First-principles data

amorphous Zr0.9Al0.1O1.67N0.19 on GaN / r2SCAN (remark: a learned potential made the glass) / insulator density: 5.091 g/cm³ / insulator's optical permittivity: 4.628
bismuth metaphosphate (P2_1/c, #14), conduction electrons / HSE06+SOC / highest power factor over relaxation time (300 K): 9.0 ×10¹⁰ W/(m K² s) / highest power factor over relaxation time (600 K): 17 ×10¹⁰ W/(m K² s) / highest power factor over relaxation time (900 K): 20 ×10¹⁰ W/(m K² s)
Sc5IrPt4 (P4/mmm) / r2SCAN / states at Fermi level with spin-orbit coupling: 0.48 per eV per atom / cohesive energy with spin-orbit coupling: 5.94 eV/atom
NaLiFeCl4 (Imma) / HSE06 / sizes of the largest moments within atomic spheres (Fe): 3.54 μB
PrErH2Cl4 (P-6m2), S on Cl's site, site 2h at 1/3 2/3 0.37 / r2SCAN+rVV10 with HSE06 band edges (remark: 4f levels left out) / transition level above valence band (+1/-1): 2.80 eV / transition level below conduction band (+1/-1): 2.20 eV
K1 Na2 Rb1 Se2 (P4mm, #99) / r2SCAN+rVV10 / electron density of states mass: 0.27 m_e / effective density of conduction states at 300 K: 3.5e+18 per cm³ / distance to the next conduction band: 1.45 eV / hole mass: 2.0 m_e / hole density of states mass: 4.5 m_e / effective density of valence states at 300 K: 2.4e+20 per cm³
As3 Na1 Pd4 (Imm2, #44) / r2SCAN / formation energy: -0.42 eV/atom
C28H26Si2 (P-1, #2) / HSE06 / computed least direct gap: 1.53 eV / computed band gap with spin-orbit coupling: 1.45 eV
Rh5 Sn1 (Cmmm, #65), V_Rh (q = 0) (site 1 of 3), 36-atom simulation cell / LDA / density of states within about 0.4 eV of the Fermi level: 1.276 states/eV per atom
MgCdSn2As4 (I-4), In on Cd's site, in the growth that favours it most / r2SCAN+rVV10 with HSE06 band edges (remark: further charges may be stable) / formation energy with Fermi level at valence band top (charge +1): -0.57 eV / formation energy with Fermi level at valence band top (charge 0): 0.26 eV
ErMo(CN)8·4H2O (P4/nmm) / r2SCAN+rVV10 / field gradient Vzz (Mo): 1.03 ×10²¹ V/m² / field gradient's asymmetry (Mo): 0.00 / quadrupole coupling size (Mo): 0.547 MHz / highest NQR line (Mo): 0.164 MHz / field gradient Vzz (O): -13.9 ×10²¹ V/m² / field gradient's asymmetry (O): 0.70
cubic Hf3N4 (I-43d), N vacancy, in equilibrium with the phases into which the crystal would decompose / r2SCAN with HSE06 band edges (remark: further charges may be stable) / formation energy with Fermi level in mid gap: 2.50 eV
Al1 B1 In2 N4 (Amm2, #38) / HSE06 / computed smallest direct gap: 1.711 eV
Ca2 Ga4 Pd1 Rh3 (P-4m2, #115) / r2SCAN / states at the Fermi level per eV per atom of its element (Ca 3d): 0.24 / states at the Fermi level per eV per atom of its element (Rh 4d): 0.38 / states at the Fermi level per eV per atom of its element (Pd 4d): 0.11 / states at the Fermi level per eV per atom of its element (Ga 4s): 0.055 / states at the Fermi level per eV per atom of its element (Ga 4p): 0.38
3C-SiC(110)–CaAu5 interface / r2SCAN with HSE06 band edges (remark: this method failed its lab check) / electron barrier: 0.52 eV / hole barrier: 1.71 eV
europium(III) vanadate (I4_1/a, #88), evaluated at temperature T = 300 K / r2SCAN / lattice thermal conductivity: 6.3 W/(m K) / isotopically pure lattice thermal conductivity: 6.3 W/(m K) / lattice thermal conductivity in 100 nm grains: 4.3 W/(m K) / lattice thermal diffusivity: 2.5 mm²/s / isochoric heat capacity: 2.54 MJ/(m³ K) / heat capacity weighted anharmonic linewidth percent of frequency: 1.6
K2CuBr4 (P4/mmm) / r2SCAN+U+rVV10 / volume: 32.8 Å³/atom
Al6 B5 F3 O15 (P6_3/m, #176), (0001) facet, BO3 termination above 3 Al / r2SCAN / filled surface states above valence top: 1.16 eV / empty surface states below conduction bottom: 0.51 eV / tensile surface stress averaged over directions: 0.6 N/m
tricalcium tellurate (R-3, #148), evaluated at temperature T = 600 K / r2SCAN / cubic forces at classical thermal displacements percent of harmonic: 20 / four phonon percent of heat carrying phonons scattering: 6 / tunnelling percent of conductivity: 12
Al2 Au1 Ge1 Sr1 (I4mm, #107), at a pressure of 1.5 GPa / PBEsol / density of states within about 0.2 eV of the Fermi level: 0.247 states/eV per atom
Ag2 K1 P1 S3 Se1 (Cm, #8) / r2SCAN / gap slope with pressure: -44.0 meV/GPa / computed gap slope with log volume: 1.56 eV / computed least direct gap slope with log volume: 5.42 eV / hydrostatic bulk modulus: 35.5 GPa
ZnSnP2(110) covered by ScPt3(110) / r2SCAN+rVV10 with HSE06 band edges (remark: this method failed a lab check: a barrier's change between two metals on one substrate) / electron barrier: 0.958 eV / hole barrier: 0.759 eV
palladium diantimonide (Pnnm, #58), ε_[010] = -2.4%, uniaxial / HSE06 / lowest optical phonon at the zone centre (negative if imaginary): 70.97 cm⁻¹
Mg6 Y1 Zr1 (P-6m2, #187) / r2SCAN / electrons outside the atoms per formula unit: 0.06